Computed values

Task: estimate the r²SCAN+rVV10 result for FeOCl-type ZrNCl.
Answer: magnetic moment 0.00 μB/formula unit

Task: estimate the LDA+U result for Mn1 O8 Pb3 V1 (R3m) (remark: another spin order may be lower).
Answer: magnetic moment 2.00 μB/formula unit

Q: What does r²SCAN+U give for F6 Nb1 V1 (Fm-3m)?
A: The magnetic moment is 0.00 μB/formula unit.

Task: estimate the DFT (r2SCAN) result for Au1 Be12 (I4/mmm).
Answer: magnetic moment 0.00 μB/formula unit

Task: estimate the PBE+U result for Bi2 Fe2 O7 Rb2 (P-3m1).
Answer: magnetic moment 0.00 μB/formula unit

Task: estimate the r²SCAN+rVV10 result for Na1 Nb1 Te2 (P63/mmc).
Answer: magnetic moment 0.00 μB/formula unit

Q: What does BLYP give for As1 Ba1 O6 Ru1 (P312) (remark: not the ground state)?
A: The magnetic moment is 2.63 μB/formula unit.

Q: What does r²SCAN+rVV10 give for Na2Pa2HfSe6 (C2/m)?
A: The magnetic moment is 0.00 μB/formula unit.

Task: estimate the r²SCAN+U+rVV10 result for Ti3GeO8 (C222).
Answer: magnetic moment 0.00 μB/formula unit

Task: estimate the DFT (r2SCAN) result for Cu1 Mg1 Mo2 O8 (P2) (remark: another spin order may be lower).
Answer: magnetic moment 1.00 μB/formula unit

Q: What does r²SCAN+rVV10 give for Gd2 Te3 (R-3)?
A: The magnetic moment is 7.0 μB/formula unit.

Task: estimate the r²SCAN+rVV10 result for Pb2Bi2O4Te (C2/m).
Answer: magnetic moment 0.00 μB/formula unit